the study of adsorption in HSE06+D4 (starting from r²SCAN's structures) run on Sc2NiAs (Amm2), (001) surface finished: HSE06+D4 adsorption energy of oxygen = -2.36 eV
the study of adsorption in HSE06+D4 (starting from r²SCAN+rVV10's structures) run on PtGeSe (Pca21), (010) surface finished: HSE06+D4 adsorption energy of oxygen = 1.83 eV, HSE06+D4 adsorption energy of sulfur = 0.52 eV, difference in adsorption energies ΔE_ads(O) − ΔE_ads(S) from D4-corrected HSE06 = 1.312 eV